Simulation summary

Mg5Pd2 (Ibam) by r²SCAN → plasma frequency 6.15 eV, rms Fermi velocity 8.79 ×10⁵ m/s, resistivity times mean free path 12.3 ×10⁻¹⁶ Ω m², lowest plasma frequency 5.59 eV, highest plasma frequency 6.86 eV, resistivity times mean free path along best axis 10.4 ×10⁻¹⁶ Ω m²
SrCaNi8Sn4 (I422) by r²SCAN → interband ε2 (3 eV) 11, interband ε2 (5 eV) 7.9